DFT results

[DFT (r2SCAN)] BaBiInWO6 (P21/m): conventional cell volume = 314.0 Å³, number of formula units Z = 2
[PET-OMat-S (machine-learned potential)] Zn2In3 (P4/mbm): conventional cell volume (Z = 2) = 229.8 Å³, volume per atom = 22.98 Å³
[r2SCAN+D3(BJ)] CuInTe₂ (Pm): conventional cell volume = 112.9 Å³, number of formula units Z = 1
[DFT (r2SCAN)] CaLi₂O₄Zr (I4̄m2): conventional cell volume (16 atoms) = 189.1 Å³